Compound, Space group, Theory, Heat of formation [eV per atom]
CuNaO2, C2/m, r2SCAN, -1.16
Th3C, P-3m1, r2SCAN, -0.20